Calculated properties

Calculations on lead metagermanate in Cm, no. 8 with DFT-LDA yield a unit cell volume (Z = 4) of 286.0 Å³ and a volume per atom of 14.30 Å³.
With r²SCAN+rVV10, we obtain for Mg6Al6Ge4S19 in Pm, no. 6 a volume of the conventional unit cell of 1473 Å³, a number of formula units Z of 2 and a volume per atom of 21.04 Å³.
With SevenNet-l3i5 (machine-learned potential), we obtain for the Sr-Au-Cu compound SrAu2Cu in R-3m, no. 166 a volume of the unit cell (hexagonal axes, Z = 3) of 279.4 Å³.
With DFT-LDA, we obtain for MgY4P4O in P-43m, no. 215 a volume of the unit cell of 203.8 Å³ and a number of atoms in the cell of 10.
Calculations on NiCu3Al2 in C2/m with EAM (force field) yield a cell volume (Z = 2) of 160.3 Å³.
With DFT (PBE), we obtain for cubic caesium calcium bromide a volume of the conventional unit cell of 192.2 Å³ and a number of atoms in the cell of 5.
With MACE-MPA-0 (machine-learned potential), we obtain for the manganese zinc selenide MnZnSe2 in P3m1, no. 156 a volume of the unit cell of 99.78 Å³, a number of formula units Z of 1 and a volume per atom of 24.94 Å³.
Calculations on strontium disilicide in P4/nmm, no. 129 with SevenNet-0 (machine-learned potential) yield a volume of the conventional unit cell (6 atoms) of 138.4 Å³.
With DFT (PBEsol), we obtain for the magnesium zirconium oxide MgZr3O in Pm-3m, no. 221 a cell volume of 89.07 Å³, a number of atoms in the cell of 5 and a volume per atom of 17.81 Å³.
With r2SCAN meta-GGA, we obtain for Pb2Ge3C in Cm a volume of the unit cell (Z = 2) of 288.2 Å³.
Calculations on LiSrSb in P4/nmm with SOGGA yield a cell volume V of 160.6 Å³ and a number of atoms in the cell of 6.
With PET-OMat-S (machine-learned potential), we obtain for the Ti-Co-Cu compound Ti5Co6Cu in Immm, no. 71 a cell volume (Z = 2) of 305.8 Å³.
With r2SCAN meta-GGA, we obtain for the Mg-Ti-Ir compound Mg2TiIr3 in P-3m1, no. 164 a cell volume of 87.66 Å³ and a number of atoms in the cell of 6.
Calculations on Ag2AuGeSe4 in I-4 with r²SCAN+rVV10 yield a unit cell volume of 401.3 Å³, a number of formula units Z of 2 and a volume per atom of 25.08 Å³.
With DFT (PBE), we obtain for NiCu2Zn in P4/mmm a conventional cell volume (4 atoms) of 48.22 Å³.
With PET-MAD-S 1.6 (machine-learned potential), we obtain for the Ba-Sr-Ag-Bi compound BaSrAgBi in F-43m, no. 216 a cell volume V of 566.9 Å³ and a number of formula units Z of 4.
Calculations on the iridium nickel silicide IrNiSi2 in Pmc21, no. 26 with DFT (PBE) yield a volume of the unit cell of 107.2 Å³ and a number of atoms in the cell of 8.
Calculations on Cs2TeO4 in I-42m with r2SCAN meta-GGA yield a cell volume V (14 atoms) of 472.1 Å³.
Calculations on Ta6GeSb in Pm-3 with MACE-MPA-0 (machine-learned potential) yield a conventional cell volume (Z = 1) of 142.1 Å³.
Calculations on cubic zirconium tungstate in P213, no. 198 with HSE06 hybrid DFT yield a conventional cell volume (44 atoms) of 775.7 Å³.
With MACE-MPA-0 (machine-learned potential), we obtain for Al2Tl2TeSe3 in P3m1 a unit cell volume of 207.3 Å³, a number of formula units Z of 1 and a volume per atom of 25.92 Å³.
With MACE-MPA-0 (machine-learned potential), we obtain for the rhodium germanide Rh5Ge3 in Pbam, no. 55 a volume of the unit cell (Z = 2) of 230.3 Å³.
Calculations on C12H16Cl4N2O6Pt in P-1, no. 2 with DFT-LDA yield a unit cell volume (41 atoms) of 397.7 Å³.
With r2SCAN meta-GGA, we obtain for CuScW2O8 in P-1 a unit cell volume of 142.8 Å³ and a number of formula units Z of 1.